Simulation summary

With r²SCAN+rVV10, we obtain for S3SeVZr in P3m1, No. 156 a cell volume (Z = 1) of 126.8 Å³.
Calculations on AlB2-type NbB2 in P6/mmm with PBEsol yield a unit-cell volume of 27.28 Å³ and a number of formula units Z of 1.
Calculations on AsBiGa2 in I-42d, No. 122 with r2SCAN yield a unit cell volume (Z = 4) of 431.8 Å³.
Calculations on LuPPt in P-6m2, No. 187 with PBEsol yield a unit cell volume of 53.32 Å³ and a number of formula units Z of 1.
Calculations on AlBa2O6Ta in Fm-3m, No. 225 with HSEsol yield a unit cell volume (Z = 4) of 492.8 Å³ and a volume per atom of 12.32 Å³.
With PBE+D3(BJ), we obtain for C3GeSi4 in Amm2, No. 38 a unit cell volume of 199.4 Å³, a number of formula units Z of 2 and a volume per atom of 12.46 Å³.
Calculations on Zn3CdTe4 in P-43m with PET-MAD-S 1.6 (machine-learned potential) yield a cell volume V of 240.8 Å³, a number of formula units Z of 1 and a volume per atom of 30.10 Å³.
Calculations on Al5Mn2Zr in I4/mmm, No. 139 with PBEsol yield a cell volume V (Z = 2) of 237.3 Å³.